Computed values

- NiCu2Al in F-43m: EAM (force field) conventional cell volume (Z = 4) 208.0 Å³